{"formula": "Si2Th3", "sg": "P4/mbm, #127", "xc": "r2SCAN+rVV10", "energy required to separate the solid into free neutral atoms [eV/atom]": 6.43}